First-principles data

* V2AlC MAX phase (P63/mmc), dilute Pt solute: r2SCAN (remark: it replaces Al; with a chemical potential of -0.67 eV for the replaced atom) solution energy relative to the elemental solute -1.08 eV